Computed values

- Ba3LaYS6 (space group R-3c, #167): r2SCAN + spin-orbit coupling spin-orbit split-off energy 0.12 eV, valence-band spin splitting 0.00 meV, linear-in-k valence-band spin-splitting parameter 0.00 eV Å, conduction-electron spin splitting 0.00 meV, SOC-induced spin-splitting parameter α (conduction band) 0.00 eV Å
- FeCrO4F (space group C2/c, #15): r2SCAN+U F 2p orbital occupancy per atom 5.7, occupied F 2p band center relative to the valence band maximum -3.15 eV
- BaGa2Si2O8 (space group C2/c, #15): r²SCAN effective electron mass at 16° to the [101] direction 0.46 mₑ, effective electron mass at 9° to the [10−1] direction 0.47 mₑ, effective electron mass in the b direction 0.48 mₑ
- Cd3N2 (space group P-3m1), on the lattice of Ca3N2: HSE (remark: without LO-TO splitting) highest optical phonon frequency at Γ 269 cm⁻¹
- Sr2PdMoO6 (space group C2/m, #12): HSE calculated smallest direct gap 2.64 eV, bandgap calculated with spin–orbit coupling (SOC) 2.46 eV
- Cs2SrV2O7 (space group C2/c, #15): r²SCAN unsigned quadrupole coupling constant (QCC) of Sr 26.0 MHz, highest NQR transition frequency for Sr 4.13 MHz, principal EFG component V_zz at the V site 4.70 ×10²¹ V/m², electric field gradient asymmetry η at the vanadium nucleus 0.23, unsigned quadrupole coupling constant (QCC) of V 5.90 MHz, highest NQR transition frequency for V 1.26 MHz
- Zn3GaO4 (space group I-42m): r²SCAN cell length a 4.598 Å, c-axis lattice parameter 9.177 Å, mass density 5.647 g/cm^3, average nearest-neighbor distance 1.945 Å
- Sc4PdZn2Al (space group R-3m): r²SCAN distance between the nearest scandium and palladium atoms 2.80 Å, distance between the nearest scandium and zinc atoms 2.84 Å, distance between the nearest scandium and aluminum atoms 2.92 Å
- SrN6 (space group Fddd), at 7.5 GPa: HSE calculated direct gap E_g,dir 5.004 eV
- Rb2LiRuBr6 (space group C2/m): r2SCAN+rVV10 Rb 4p orbital occupancy per atom 6.0, occupied Rb 4p band center relative to the valence band maximum -10.52 eV, Ru 4d orbital occupancy per atom 6.8, occupied Ru 4d band center relative to the valence band maximum -2.24 eV, Br 4p orbital occupancy per atom 5.5, occupied Br 4p band center relative to the valence band maximum -2.74 eV
- Rb2CeSc2Se6 (space group C2/m, #12): r2SCAN+rVV10 Pugh's ratio B/G 1.79, longitudinal sound velocity 3.72 km s⁻¹, transverse sound velocity 2.11 km s⁻¹, average speed of sound 2.34 km s⁻¹, characteristic Debye temperature Θ 223 K, κ_min 0.45 W m-1 K-1
- Sr6Se5 (space group C2/m), holes: HSE06 + spin-orbit coupling thermoelectric power (TEP) at 300 K with doping of 1e+18 per cubic centimetre 726 μV/K, thermoelectric power (TEP) at 300 K with doping of 1e+19 per cubic centimetre 528 μV/K, thermoelectric power (TEP) at 300 K with doping of 1e+20 per cubic centimetre 330 μV/K, thermoelectric power (TEP) at 300 K with doping of 1e+21 per cubic centimetre 133 μV/K
- Cr-jarosite KCr3(SO4)2(OH)6: r2SCAN+U first-order pressure coefficient of the electronic gap 3.0 meV/GPa, calculated ∂E_g/∂(ln V) -0.15 eV, calculated a_V (lowest direct gap) -0.22 eV, slope of ln(magnetic moment) vs. ln(volume) 0.08, inverse volume compressibility 51.1 GPa
- ordered In0.5Al0.5Sb (space group P3m1, #156), -1.5% equibiaxial strain in (0001): GGA-PBEsol lowest zone-center optical phonon frequency (negative if imaginary) 34.29 cm⁻¹, lattice thermal conductivity at 300 K, averaged over x, y and z 10.55 W m-1 K-1, lattice thermal conductivity κ_⊥ (normal to c) at 300 K 11.17 W m-1 K-1, c-axis lattice thermal conductivity at 300 K 9.325 W m-1 K-1, average κ_L at 300 K (isotopically pure) 10.62 W m-1 K-1
- Sr2CaPt4Ga3 (space group P-4m2, #115): r²SCAN intensity reflection coefficient at 450 nm 37 %, intensity reflection coefficient at 550 nm 49 %, intensity reflection coefficient at 633 nm 52 %, intensity reflection coefficient at 650 nm 54 %
- ordered K1.5Na0.5Bi (space group P-3m1, #164): optB86b-vdW atomic volume 43 Å³ per atom